Cd1 I2 O2 Sn2 (C2/m)
functional: vdW-DF-cx
unit cell volume: 337.7 Å³
number of formula units Z: 2
volume per atom: 24.12 Å³

Mg1 S1 Se2 Zn2 (Imm2)
functional: MACE-MPA-0 (machine-learned potential)
unit cell volume: 283.6 Å³
number of atoms in the cell: 12
volume per atom: 23.63 Å³

Pb2CGe (P3m1)
functional: DFT-PBEsol
unit cell volume: 294.4 Å³
number of formula units Z: 3
volume per atom: 24.53 Å³

Mg3 Rh4 V1 (R3̄m)
functional: PET-OMat-S (machine-learned potential)
conventional cell volume (hexagonal axes): 351.8 Å³
number of formula units Z: 3
volume per atom: 14.66 Å³